DFT results

crystal & symmetry & case & theory & result \\
\hline
trigonal NbTa2Mo3C6 & P-3m1, no. 164 & - & PET-OMAD-S (machine-learned potential) & frequency of the lowest Γ-point optical mode (negative values denote imaginary frequencies) -69.53 cm^-1 \\
trigonal Ti5S2Se6Te2 & P3m1, no. 156 & (0001) plane strained biaxially by -1% & hybrid DFT (HSE06) & electronic density of states near the Fermi level (within about 0.4 eV) 0.240 states/eV per atom \\